Simulation summary

Task: estimate the r2SCAN+rVV10 result for Bi<sub>2</sub>PtBa in #63.
Answer: atomic volume 31 A^3/atom

Q: What does r2SCAN with HSE06's shift give for amorphous 76.5SnO<sub>2</sub>·13In<sub>2</sub>O<sub>3</sub>·10.5Ga<sub>2</sub>O<sub>3</sub> (remark: a learned potential made the glass)?
A: The n(633 nm) is 2.076.